DFT results

r²SCAN+rVV10 predicts that GaHf2GeTe2 in P-4m2, tetragonal has a conventional cell volume of 126.1 Å³, a number of formula units Z of 1 and a volume per atom of 21.01 Å³.
CHGNet 0.3.0 (machine-learned potential) predicts that AlCu in Pm-3m, cubic has a cell volume V (2 atoms) of 26.67 Å³ and a volume per atom of 13.33 Å³.